DFT results

## monoclinic ordered IrPTe0.5S0.5 (#4)
r²SCAN0 results
E_mix (ref. IrPTe and IrPS, both P213): 97.87 meV/atom